formula, space group, method, absorption of a small sphere in water (400 to 700 nm) [μm²/μm³], absorption of a small sphere in water (700 to 1350 nm) [μm²/μm³]
C15 ScAl2, -, DFT-r2SCAN, 14, 3.7
Ba2Au3ZnIn4, P-4m2, DFT-r2SCAN, 24, 5.4
YAl2, P6_3/mmc, DFT-r2SCAN, 12, 4.5
Mg4PdSb, C2/c, DFT-r2SCAN, 15, 4.0
ordered Hf0.5Ti0.5Rh, Fm-3m, DFT-r2SCAN, 15, 8.3
Ti3SnB, P6_3/mmc, DFT-r2SCAN, 13, 5.7
Ni2IrPt2, R-3m, DFT-r2SCAN, 11, 2.2
Ba2LaFe2O7, I4/mmm, r2SCAN+U, 5.4, 10